DFT results

Crystal, Space group, System, Method, Result, experiment
vivianite (Fe3(PO4)2·8H2O), -, -, r²SCAN+U+rVV10, Pugh ratio (K/G) 1.83; longitudinal elastic wave velocity (vl) 5.57 km/s; shear wave velocity 3.13 km/s; Debye velocity 3.49 km/s; Debye temperature TD 518 K; κ_min 1.6 W m-1 K-1, -
Ir3Ga2S2, "R-3m, rhombohedral", -, r2SCAN, average Bader volume of Ir 17.8 Å^3; average Bader volume of Ga 12.6 Å^3; average Bader volume of S 17.2 Å^3, -
Rb3GePSe7, "P-1, triclinic", -, r²SCAN+rVV10, Pugh ratio (K/G) 1.98; longitudinal elastic wave velocity (vl) 2.60 km/s; shear wave velocity 1.43 km/s; Debye velocity 1.59 km/s; Debye temperature TD 150 K; κ_min 0.30 W m-1 K-1, -
Ca2Au4AlSi3, P-4m2, -, r2SCAN, size of the Al NMR quadrupolar coupling CQ 6.16 MHz; highest Al NQR frequency 1.85 MHz, -
Ru3Al2Ge, "Cmmm, orthorhombic", -, r2SCAN, formation energy from the elements -0.6 eV atom⁻¹, -
Zr2AuGe2(100) surface, "P4/mbm, tetragonal", 10.2 Å film, r2SCAN, average nearest-neighbor distance 2.637 Å; extent of the slab's atomic coordinates along the surface normal 8.838 Å; shortest interatomic distance d_min 2.480 Å, -
CaTiO3, P21/c, -, r2SCAN, r2SCAN-calculated gap in the absence of spin-orbit effects 4.07 eV, "CaTiO3 (Pnma): band gap 3.4 eV (ceramic, approximate)"
Cm(BF4)3, "P63/m, hexagonal", -, r2SCAN, total magnetic moment 7 μB per formula unit; Js 0.40 T, -